At the DFT-r2SCAN level, RbLi3(O2)2 [C2/m] shows a magnetic moment of 0.00 μB/formula unit.

According to DFT-PBE, ZrNb5Sn2 [P-4m2] has a magnetic moment of 0.00 μB/formula unit.